Simulation summary

Task: estimate the a symmetry test for piezoelectricity result for strontium zinc oxide (SrZnO2) in Cmcm, #63.
Answer: largest harvesting figure e31,f²/ε 0.0 GPa, hydrostatic piezoelectric coefficient 0.0 pC/N, largest piezoelectric shear coefficient 0.0 pC/N and largest coupling of a shear thickness vibration 0.0 %